DFT results

formula  space group  system  functional  remark  result
Al6Si5  R-3c, no. 167  using the Al6Ge5 cell parameters  r2SCAN  -  elastic constant C13 30.66 GPa; elastic constant C33 158.4 GPa; elastic constant C44 44.68 GPa; Poisson's ratio (Hill average) 0.207; longitudinal speed of sound in a polycrystal 7.682 km/s; transverse speed of sound in a polycrystal 4.668 km/s
PbGaAlO4  P4/nbm, no. 125  -  PBEsol  -  elastic constant C13 28.55 GPa; elastic constant C33 271.4 GPa; elastic constant C44 17.87 GPa; Poisson's ratio (Hill average) 0.330; longitudinal speed of sound in a polycrystal 4.333 km/s; transverse speed of sound in a polycrystal 2.185 km/s
HfTiCu  I4mm, no. 107  -  HSE06  -  elastic constant C13 94.90 GPa; elastic constant C33 170.6 GPa; elastic constant C44 73.31 GPa; Poisson's ratio (Hill average) 0.292; longitudinal speed of sound in a polycrystal 4.643 km/s; transverse speed of sound in a polycrystal 2.515 km/s
Li6MoO6  R-3, no. 148  -  HSE06  -  elastic constant C13 30.03 GPa; elastic constant C33 115.9 GPa; elastic constant C44 55.52 GPa; Poisson's ratio (Hill average) 0.247; longitudinal speed of sound in a polycrystal 6.269 km/s; transverse speed of sound in a polycrystal 3.633 km/s
Ta3Co  P4/mmm, no. 123  -  HSE06  -  elastic constant C13 163.4 GPa; elastic constant C33 303.4 GPa; elastic constant C44 62.28 GPa; Poisson's ratio (Hill average) 0.377; longitudinal speed of sound in a polycrystal 4.389 km/s; transverse speed of sound in a polycrystal 1.952 km/s
ScRhPt2  P4/mmm, no. 123  -  HISS  -  elastic constant C13 164.8 GPa; elastic constant C33 348.5 GPa; elastic constant C44 144.9 GPa; Poisson's ratio (Hill average) 0.274; longitudinal speed of sound in a polycrystal 5.137 km/s; transverse speed of sound in a polycrystal 2.868 km/s
ZrRh2Li  P4/mmm, no. 123  -  PBEsol  -  elastic constant C13 134.0 GPa; elastic constant C33 223.3 GPa; elastic constant C44 72.41 GPa; Poisson's ratio (Hill average) 0.321; longitudinal speed of sound in a polycrystal 5.277 km/s; transverse speed of sound in a polycrystal 2.712 km/s
Pd2PtAl  P4/mmm, no. 123  -  PBEsol  -  elastic constant C13 189.2 GPa; elastic constant C33 248.4 GPa; elastic constant C44 101.0 GPa; Drude plasma energy (mean over directions) 6.643 eV; Drude plasma energy (in the basal plane) 6.827 eV; Drude plasma energy (along c) 6.259 eV
In2GaAl3Sb6  P-4m2, no. 115  -  PBEsol  -  elastic constant C13 37.62 GPa; elastic constant C33 72.82 GPa; elastic constant C44 33.20 GPa; Poisson's ratio (Hill average) 0.276; Vickers hardness (empirical estimate) 3.946 GPa; longitudinal speed of sound in a polycrystal 4.112 km/s
YScO2S  P4mm, no. 99  -  PBEsol  -  elastic constant C13 70.77 GPa; elastic constant C33 152.2 GPa; elastic constant C44 14.42 GPa; Poisson's ratio (Hill average) 0.348
CrPt5  P-62m  -  PBEsol  not the ground state  elastic constant C13 192.0 GPa; elastic constant C33 362.9 GPa; elastic constant C44 43.79 GPa; largest spin moment on one atom 2.448 μB; Poisson's ratio (Hill average) 0.375; longitudinal speed of sound in a polycrystal 4.275 km/s
NaIrTe2  R3m  -  PBEsol  -  elastic constant C13 28.82 GPa; elastic constant C33 49.98 GPa; elastic constant C44 4.02 GPa; Poisson's ratio (Hill average) 0.362